First-principles data

Within HSE06, cubic F6Fr2IrRb (Fm-3m) is found to have a theoretical band gap of 4.53 eV.
Within r2SCAN, orthorhombic AlB4Zr3 (Pmmm) is found to have a states at the Fermi level of 0.26 per eV per atom.
A configurationally random alloy of ZnO0.073Se0.927 (F-43m) was studied in r2SCAN, where its volume equals 21.7 Å³ per atom.
Within r2SCAN with HSE06 band edges, zirconium substituting for scandium in rhombohedral Lu3O6Sc (R-3) (3b site (0, 0, 0.5)) (remark: further charges may be stable) is found to have a zero phonon line (hole capture at charge 0) of 5.14 eV, a relaxation energy (hole capture at charge 0) of 1.40 eV, a mean phonon energy (hole capture at charge 0) of 51 meV, a lower bound on the Huang Rhys factor (hole capture at charge 0) of 27.3 and an emission peak if radiative (hole capture at charge 0) of 3.74 eV.
Within r2SCAN, La8Ir5Pt (I-4) is found to have a states at Fermi level with spin-orbit coupling of 0.47 per eV per atom and a cohesive energy with spin-orbit coupling of 5.65 eV/atom.
Within PBEsol, tetragonal Ag2HgPbTe4 (I-42m) is found to have a lowest optical phonon at the zone centre (negative if imaginary) of 25.77 cm⁻¹.
Sc2MnZnC (P4/mmm) was studied in r2SCAN (remark: With all its spins parallel, the crystal lies 288 meV per spin above this order in r2SCAN, which is far more than in the model. So its spins don't follow the model, and none of these values can be relied on), where its Neel temperature equals 984 K, its mean field temperature equals 1390 K, its Curie Weiss temperature equals 439 K and its magnon bandwidth equals 397 meV.
triclinic O12PbPu3Tl2 (P-1) was studied in r2SCAN+U, where its mean Bader charge (Tl) equals 0.86 e, its mean Bader charge (Pb) equals 1.50 e, its mean Bader charge (Pu) equals 2.76 e and its mean Bader charge (O) equals -0.96 e.
Within r2SCAN+rVV10, monoclinic C5H6AgNO3 (P21/c) is found to have a bulk modulus of 18 GPa.
Electron transport in tetragonal BaGe2Mg2 (I4/mmm) was studied in HSE06 + spin-orbit coupling, where its Seebeck coefficient at 600 K (doping 1e+18 per cm³) equals -4 μV/K, its Seebeck coefficient at 600 K (doping 1e+19 per cm³) equals -4 μV/K, its Seebeck coefficient at 600 K (doping 1e+20 per cm³) equals -9 μV/K and its Seebeck coefficient at 600 K (doping 1e+21 per cm³) equals -53 μV/K.
Within SevenNet-l3i5 (machine-learned potential), the (001) surface of Ru5Pt4 (I4/mmm) (3.8 Å film) is found to have a surface energy of 1.92 J/m².
Within r2SCAN, monoclinic CoGeLa4 (C2/c) is found to have a magnetisation of 0.053 T and a spin polarisation at Fermi level of 24 %.